Calculated properties

- rock-salt EuTe: r2SCAN+rVV10 unit-cell volume 275.5 Å³, number of formula units Z 4
- In2Pt in I4/mcm: r2SCAN meta-GGA volume of the unit cell (12 atoms) 245.9 Å³
- ZnTiN2 in Cm: r2SCAN+rVV10 volume of the unit cell (Z = 8) 380.5 Å³
- ZrBaSeS2 in Pnma: r2SCAN+rVV10 unit cell volume (Z = 4) 503.6 Å³
- RhPb in P6/mmm: SCAN unit cell volume (Z = 3) 124.3 Å³
- rock-salt HfN in Fm-3m: optB88-vdW unit cell volume 93.16 Å³, number of formula units Z 4, volume per atom 11.65 Å³
- Al2BaTe4 in I422: r2SCAN meta-GGA conventional cell volume (Z = 2) 505.1 Å³
- YB2 in I4/mmm: HSE06 hybrid DFT volume of the unit cell (Z = 2) 94.09 Å³
- ordered YHf0.25Zr0.75Sb in C2/m: DFT (PBEsol) cell volume V (24 atoms) 583.0 Å³, volume per atom 24.29 Å³
- TcPbTl2Cl8 in P-1: r2SCAN+rVV10 cell volume V 335.4 Å³, number of atoms in the cell 12, volume per atom 27.95 Å³
- CuLuO2 in R-3m: r2SCAN+U+rVV10 unit-cell volume (hexagonal axes) 172.3 Å³, number of atoms in the cell 12
- ordered Ba0.5Sr0.5TiO3 in P63/mmc: r2SCAN+rVV10 unit cell volume (20 atoms) 259.6 Å³
- BaSrW2O8 in I-4: CHGNet 0.3.0 (machine-learned potential) unit-cell volume 393.9 Å³, number of formula units Z 2
- ordered Hf0.75Zr0.25N in Pmmm: MACE-MPA-0 (machine-learned potential) unit cell volume (8 atoms) 94.41 Å³
- ordered In0.25Ga0.5Al0.25Sb in Cm: MACE-MPA-0 (machine-learned potential) volume of the conventional unit cell 500.6 Å³, number of atoms in the cell 16, volume per atom 31.28 Å³
- NiPd3Ge8 in C2: r2SCAN meta-GGA conventional cell volume (Z = 2) 402.2 Å³, volume per atom 16.76 Å³